Computed values

[r²SCAN] Sr₂NiCuSn₄ [#38]: energy above hull = 0.0 meV/atom, cohesive energy = 3.64 eV/atom, states at Fermi level = 0.39 per eV per atom, unenhanced Sommerfeld coefficient = 7.28 mJ/(mol K²), density = 6.45 g/cm³, formation energy with spin-orbit coupling = -0.494 eV/atom